Simulation summary

r2SCAN+rVV10 run on Sn2Se2S (Pm) finished: mean nearest-neighbour (NN) distance of selenium for a coordination number of 3 = 2.764 angstrom, mean nearest-neighbour (NN) distance of sulfur for a coordination number of 3 = 2.729 angstrom